Task: estimate the DFT-r2SCAN result for La₂NiGa₃ (Cm).
Answer: volume 21.4 Å³/atom